Calculated properties

We ran SG4 on tetragonal Ba2HfS2Se2 in I4/mmm (+1.2% (001) biaxial strain) and found that its frequency of the lowest Γ-point optical mode (negative values denote imaginary frequencies) is 52.83 1/cm.